Simulation summary

## AuV (Pmma)
mBEEF results
cell volume V: 58.89 Å³
number of atoms in the cell: 4
volume per atom: 14.72 Å³

## AgFeZr2 (P4/mmm)
r2SCAN results
cell volume V (4 atoms): 73.80 Å³

## Au3Ba3Zn8 (C2/m)
r2SCAN results
cell volume V: 640.6 Å³
number of formula units Z: 2

## CuF4Zn (P21/c)
r2SCAN results
cell volume V (12 atoms): 137.3 Å³